1. Zr2NbTe6 (C2/m, No. 12): r2SCAN+rVV10 C11 36.1 GPa, C12 13.1 GPa, C13 26.6 GPa, C22 78.8 GPa, C23 13.0 GPa, C33 44.5 GPa